First-principles data

We ran r2SCAN on LaSiF (Cmcm) and found that its DOS(EF) is 0.19 per eV per atom.
When NiAu2Sn2 (I41/amd) is calculated with r2SCAN, the DOS(EF) is 0.42 per eV per atom.